Calculated properties

## SrTiO$_{3}$ (space group P2$_{1}$/m, monoclinic)
r2SCAN results
isochoric molar heat capacity at 50 K: 17.5 J/(mol K)
isochoric molar heat capacity at 100 K: 44.0 J/(mol K)
isochoric molar heat capacity at 200 K: 78.5 J/(mol K)
isochoric molar heat capacity at 298 K: 96.5 J/(mol K)
isochoric molar heat capacity at 600 K: 115.5 J/(mol K)
isochoric molar heat capacity at 1000 K: 121.0 J/(mol K)
experimental value: SrTiO3 (Pm-3m): heat capacity = 99 J/(mol K) (298 K)

## Ba$_{4}$AgInO (space group Cmcm, orthorhombic)
r2SCAN results
E$_{hull}$: 98 meV/atom
cohesion energy: 3.30 eV atom⁻¹
D(E$_{F}$): 0.79 per eV per atom
bare Sommerfeld coefficient: 13.02 mJ/(mol K²)
density: 5.02 g/cm3

## LaNiGaAl (space group R3m, rhombohedral)
r2SCAN results
E$_{hull}$: 115 meV/atom
cohesion energy: 4.32 eV atom⁻¹
D(E$_{F}$): 0.68 per eV per atom
bare Sommerfeld coefficient: 6.36 mJ/(mol K²)
density: 6.02 g/cm3

## CrNi$_{5}$Cu$_{2}$ (space group I4/mmm, tetragonal)
r2SCAN results
E$_{hull}$: 38 meV/atom
cohesion energy: 4.28 eV atom⁻¹
D(E$_{F}$): 0.68 per eV per atom
bare Sommerfeld coefficient: 12.88 mJ/(mol K²)
density: 8.96 g/cm3

## Nb$_{3}$Zr$_{3}$GeSi$_{2}$ (space group P$\bar{6}$2m, hexagonal)
PBEsol+DMFT results
electronic specific heat coefficient: 16.038 mJ/(mol K²)

## ordered TiAsTe$_{0.5}$Se$_{0.5}$ (space group Imm2, orthorhombic)
PBEsol+DMFT results
electronic specific heat coefficient: 0.759 mJ/(mol K²)

## Li$_{2}$ZnGeO$_{4}$ (space group Pmn2$_{1}$, orthorhombic)
r2SCAN results
vibrational entropy at 50 K: 6.4 J/(mol K)
vibrational entropy at 100 K: 28.0 J/(mol K)
vibrational entropy at 200 K: 80.8 J/(mol K)
vibrational entropy at 298 K: 131.2 J/(mol K)
vibrational entropy at 600 K: 246.4 J/(mol K)
vibrational entropy at 1000 K: 343.2 J/(mol K)

## KNa$_{2}$P$_{9}$ (space group P1, triclinic), element: P
r²SCAN, harmonic, at constant volume results
harmonic heat capacity C$_{V}$ at 298 K (r2SCAN): 262 J/(mol K)

## CaLa$_{2}$Rh$_{4}$As$_{3}$ (space group P$\bar{4}$m2, tetragonal)
r2SCAN results
E$_{hull}$: 71 meV/atom
cohesion energy: 5.05 eV atom⁻¹
D(E$_{F}$): 0.28 per eV per atom
bare Sommerfeld coefficient: 6.6 mJ/(mol K²)
density: 8.08 g/cm3

## wurtzite BP
r2SCAN results
isochoric molar heat capacity at 50 K: 0.6 J/(mol K)
isochoric molar heat capacity at 100 K: 5.4 J/(mol K)
isochoric molar heat capacity at 200 K: 18.6 J/(mol K)
isochoric molar heat capacity at 298 K: 29.0 J/(mol K)
isochoric molar heat capacity at 600 K: 42.6 J/(mol K)
isochoric molar heat capacity at 1000 K: 47.0 J/(mol K)
experimental value: BP (F-43m): heat capacity = 29.6 J/(mol K) (300 K)

## V$_{3}$Fe$_{4}$Zn (space group R$\bar{3}$m, rhombohedral)
r2SCAN results
E$_{hull}$: 85 meV/atom
cohesion energy: 4.30 eV atom⁻¹
D(E$_{F}$): 0.79 per eV per atom
bare Sommerfeld coefficient: 14.88 mJ/(mol K²)
density: 7.27 g/cm3

## Co$_{2}$CuAl$_{4}$ (space group I4/mmm, tetragonal)
PBEsol+DMFT results
electronic specific heat coefficient: 14.105 mJ/(mol K²)

## FeRh2Pt5 (space group Fmmm)
r2SCAN results
E$_{hull}$: 38 meV/atom
cohesion energy: 5.63 eV atom⁻¹
D(E$_{F}$): 0.99 per eV per atom
bare Sommerfeld coefficient: 18.64 mJ/(mol K²)
density: 17.47 g/cm3
heat of formation with spin-orbit effects included: -0.126 eV atom⁻¹

## Ti3SnO (space group Cmcm)
r2SCAN results
E$_{hull}$: 59 meV/atom
cohesion energy: 5.34 eV atom⁻¹
D(E$_{F}$): 0.69 per eV per atom
bare Sommerfeld coefficient: 8.15 mJ/(mol K²)
density: 6.24 g/cm3
heat of formation with spin-orbit effects included: -1.308 eV atom⁻¹

## Ba6Al5N (space group R-3c)
r2SCAN results
E$_{hull}$: 44 meV/atom
cohesion energy: 3.32 eV atom⁻¹
D(E$_{F}$): 0.53 per eV per atom
bare Sommerfeld coefficient: 14.9 mJ/(mol K²)
density: 4.02 g/cm3

## GdPdH$_{4}$ (space group Cmcm, orthorhombic)
r2SCAN results
E$_{hull}$: 4 meV/atom
cohesion energy: 3.41 eV atom⁻¹
D(E$_{F}$): 0.14 per eV per atom
bare Sommerfeld coefficient: 1.92 mJ/(mol K²)
density: 7.75 g/cm3